Task: estimate the HSE06 result for a (001) slab of orthorhombic TcUC₂ in Pnma (16.4 Å thick film) (remark: doubtful: it includes the strain energy of another functional's geometry).
Answer: surface energy 2.87 J/m²

Q: What does r2SCAN give for monoclinic BiPd₈Mg₂ in C2/m?
A: The interband ε2 (0.5 eV) is 95, the interband ε2 (0.75 eV) is 57, the interband ε2 (1 eV) is 41, the interband ε2 (1.25 eV) is 29, the interband ε2 (1.5 eV) is 25 and the interband ε2 (2 eV) is 18.

Q: What does r2SCAN + spin-orbit coupling give for orthorhombic LaLiGe₂ in Pnma (remark: The undoped crystal's own electrons and holes change the coefficient by 10 μV/K or more up to 10²¹ per cm³ at 300 K, up to 10²¹ at 600 K and up to 10²¹ at 900 K, and the second set's often at heavier doping and lower temperature too. Those values, of which some even have their sign reversed, hang on the overlap, and on giving electrons and holes the same relaxation time. r2SCAN can close a real gap. HSE06 gives these bands no gap)?
A: The undoped Seebeck coefficient (300 K) is 5 μV/K, the undoped Seebeck coefficient (600 K) is 4 μV/K and the undoped Seebeck coefficient (900 K) is -5 μV/K.

Task: estimate the r2SCAN+D3 result for tetragonal NbTbBa₂O₆ in I4/m.
Answer: static dielectric constant 40.4
In the lab, Ba(Tb0.5Nb0.5)O3 (alloy) shows a static permittivity of 39 (ceramic, microwave frequency).

Q: What does r2SCAN with HSE06 band edges give for the Gd_Mg defect in hexagonal magnesium boron nitride (2b site (0, 0, 0.25)) (remark: 4f levels left out)?
A: The transition level below conduction band (+1/0) is 0.07 eV.

Task: estimate the HSE06 result for monoclinic HgBiKS₃ in P2₁/m.
Answer: computed least direct gap 2.49 eV, computed band gap with spin-orbit coupling 1.84 eV and computed least direct gap with spin-orbit coupling 1.87 eV

Task: estimate the r2SCAN+rVV10 result for I4/mcm Ta2Ni(211) on Fm-3m MgS(100).
Answer: shortest distance across 2.27 Å and interface dipole 1.99 eV

Task: estimate the HSEsol result for wurtsalt ZrZnN₂ in P3m1 (under biaxial strain of +3% in the (0001) plane).
Answer: computed smallest direct gap 3.507 eV

Task: estimate the r2SCAN+rVV10 result for Cs2MgCrS4 in Fddd.
Answer: distance to the next valence band of its spin 0.00 eV

Q: What does HSE06 give for rhombohedral Ga₃WHf₂ in R-3m?
A: The lowest optical phonon at the zone centre (negative if imaginary) is 76.83 cm⁻¹.

Task: estimate the PBEsol result for the Sb_Pt defect in tetragonal PtTl₂Cl₄Br₂ in I4/mmm (1 in every 4 substituted) (remark: doubtful: the moment doesn't fit the electron count, so bands are partly filled on this k-mesh).
Answer: computed widest gap near the Fermi level 0.658 eV and computed gap between filled and empty levels 0.000 eV

Q: What does r2SCAN give for Ca2Pd3PtSn4 in P-4m2?
A: The electrons per atom (filled shells, Sn 5p) is 3.0 and the band centre from the Fermi level (filled shells, Sn 5p) is -3.08 eV.

Q: What does PBEsol give for wurtzite magnesium selenide in P6₃mc (under biaxial strain of +1.2% in the (11-20) plane)?
A: The lowest optical phonon at the zone centre (negative if imaginary) is 53.30 cm⁻¹, the mean lattice thermal conductivity at 300 K is 17.25 W/(m K), the lattice thermal conductivity across the c axis at 300 K is 16.41 W/(m K), the lattice thermal conductivity along the c axis at 300 K is 18.94 W/(m K) and the mean lattice thermal conductivity at 300 K with a single isotope of each element is 18.51 W/(m K).

Q: What does r2SCAN give for rhombohedral Y₈CSe₃S₃ in R-3m?
A: The field gradient Vzz (C) is -0.03 ×10²¹ V/m², the field gradient Vzz (Se) is 1.90 ×10²¹ V/m², the field gradient's asymmetry (Se) is 0.55, the field gradient Vzz (S) is -0.50 ×10²¹ V/m², the field gradient's asymmetry (S) is 0.36 and the quadrupole coupling size (S) is 0.845 MHz.

Q: What does r2SCAN+rVV10 give for orthorhombic Bi₄ZrSc₃ in Cmmm?
A: The absorption of a small sphere in water (400 to 700 nm) is 11 μm²/μm³ and the absorption of a small sphere in water (700 to 1350 nm) is 5.0 μm²/μm³.

Q: What does r2SCAN+U give for trigonal NiZnSrF₆ in P-31c (evaluated at temperature T = 300 K)?
A: The cubic forces at classical thermal displacements percent of harmonic is 23, the four phonon percent of heat carrying phonons scattering is 9 and the tunnelling percent of conductivity is 13.

Task: estimate the r2SCAN+U result for rhombohedral nickel stannate in R-3.
Answer: formation energy -1.62 eV per atom

Task: estimate the HSE06 result for a vacancy of Hf next to interstitial H in HfO2 in Pca21.
Answer: metastable transition level above valence band (-1/-2) 1.98 eV, metastable transition level below conduction band (-1/-2) 4.11 eV, metastable transition level above valence band (-2/-3) 1.42 eV and metastable transition level below conduction band (-2/-3) 4.66 eV

Q: What does r2SCAN+rVV10 give for a-Zn₀.₆₅Ge₀.₂₅W₀.₁O₁.₄₅ (remark: a learned potential made the glass)?
A: The Cahill-Pohl minimum thermal conductivity at 300 K is 0.85 W/(m K), the Cahill-Pohl minimum thermal conductivity at high temperature is 0.93 W/(m K), the longitudinal speed of sound is 4.57 km/s and the transverse speed of sound is 2.30 km/s.

Task: estimate the r2SCAN result for AcGaN in R-3m.
Answer: formation energy -1.05 eV per atom

Task: estimate the HSE06 result for orthorhombic Pd₇Rh₂ in Fmmm (remark: doubtful).
Answer: formation energy -0.06 eV per atom

Task: estimate the r2SCAN+rVV10 result for C10H8Br2HgN2S2 in C2/c.
Answer: elastic constant (C46) -1.1 GPa

Q: What does r2SCAN give for monoclinic Ga₂Zn₃Ca in C2/m?
A: The formation energy is -0.29 eV per atom.

Q: What does r2SCAN give for rhombohedral lithium tungstate in R-3 (evaluated at temperature T = 300 K)?
A: The median free path (heat carriers) is 50 nm, the median speed (heat carriers) is 1.9 km/s and the median lifetime (heat carriers) is 23 ps.